First-principles data

Formula, Space group, Functional, Remark, Total spin moment [μB/formula unit]
vacancy-ordered double perovskite cesium tin(IV) chloride, -, r2SCAN+rVV10, -, 0.00
Ca15Sn16RuO48, R3, B3LYP, the magnetic order is undecided, 2.00
Sr2Ta5O9, P4/mmm, r²SCAN, -, 0.00
cobalt(III) phosphate, Pnma, r2SCAN+U, -, 0.00
caesium lithium tungstate, P2_1/c, r²SCAN, -, 0.00
Co2TeO6, P2_1/c, r2SCAN+U+rVV10, -, 0.00
Ni3(BO3)2, Pnnm, r2SCAN+D3, D3 may have made this false; in its own antiferromagnetic order, 0.00
NiZrO3, R-3, HSE12s, other calculations of this phase find no net moment, 2.0
TaCo3CuAs4, P2_1/m, r2SCAN+rVV10, the magnetic order is undecided, 0.54
YSc2Te4, Cmcm, r2SCAN+rVV10, -, 0.24
GdRu2Al10, Cmcm, r²SCAN, -, 0.00
GdNi2O4, Fd-3m, r²SCAN, -, 10.00
Mn3Sn, P63/mmc, r²SCAN, other calculations of this phase find no net moment, 9.21
FeCo3Ga4, P4/mmm, r²SCAN, doubtful; other calculations of this phase find no net moment, 3.07
KLi3Lu4Si4O16, P1, r2SCANh, -, 0.00
Ca2Co3O8, P6_3mc, r2SCAN+U, -, 3.00